Calculated properties

[r2SCAN+rVV10] Nb5Se4 (space group I4/m): Wulff shape elongation = 1.62, Wulff shape flatness = 1, fraction of the Wulff shape covered by the predominant {hkl} family = 41 %, mean specific surface energy of the Wulff polyhedron = 1.024 J/m2, formation energy of a 5 nm nanoparticle = -0.659 eV per atom, sphericity Ψ of the equilibrium particle shape = 0.90
[r2SCAN meta-GGA] Ruddlesden-Popper Sr3Mo2O7: Wulff shape elongation = 1, Wulff shape flatness = 1.3, fraction of the Wulff shape covered by the predominant {hkl} family = 38 %, mean specific surface energy of the Wulff polyhedron = 1.10 J/m2, formation energy of a 5 nm nanoparticle = -2.576 eV per atom, sphericity Ψ of the equilibrium particle shape = 0.89
[r2SCAN meta-GGA] Hf3TiO8 (space group I-42m, No. 121): Wulff shape elongation = 1, Wulff shape flatness = 1.151, fraction of the Wulff shape covered by the predominant {hkl} family = 47 %, mean specific surface energy of the Wulff polyhedron = 1.47 J/m2, formation energy of a 5 nm nanoparticle = -3.521 eV per atom, sphericity Ψ of the equilibrium particle shape = 0.95